With r²SCAN, we obtain for Au3Pt (space group I4/mmm, tetragonal) a density of states at the Fermi level with spin-orbit coupling of 0.31 per eV per atom.
Calculations on Y2Co3Ga (space group P63/mmc) with r²SCAN yield a plasma frequency ωp of 2.26 eV, an rms Fermi velocity ⟨v_F²⟩^(1/2) of 2.67 ×10⁵ m/s, a bulk resistivity × electron mean free path of 32.4 ×10⁻¹⁶ Ω m², a lowest plasma frequency ωp of 1.63 eV, a highest plasma frequency ωp in any direction of 3.16 eV and a ρ × λ (best axis) of 19.2 ×10⁻¹⁶ Ω m².
Calculations on NiMn2Hf3 (space group P4/mmm, tetragonal) with r²SCAN yield a 5d-projected electron count per Hf site in the occupied bands of 3.2, an occupied Hf 5d band center relative to the Fermi level of -2.16 eV, a 3d-projected electron count per Mn site in the occupied bands of 6.0, an occupied Mn 3d band center relative to the Fermi level of -1.10 eV, a 3d-projected electron count per Ni site in the occupied bands of 8.8 and an occupied Ni 3d band center relative to the Fermi level of -2.37 eV.
With r²SCAN, we obtain for AlTeO3F (space group P21/c, monoclinic) (at 600 K) a phonon thermal conductivity along the a axis of 4.2 W/(m K), a κL along b of 4.5 W/(m K) and a c-axis phonon thermal conductivity kph of 4.6 W/(m K).